Simulation summary

| Formula | Method | Interfacial energy [J/m2] |
|---|---|---|
| Zr5Ge3 on Ge(001) | r2SCAN | 0.55 |
| ZrNi/H-terminated diamond(110) stack | r2SCAN | 0.83 |
| Ir2Si/Si(111) stack | r2SCAN | 0.05 |
| Ga/ZnS(110) stack | r2SCAN | 0.38 |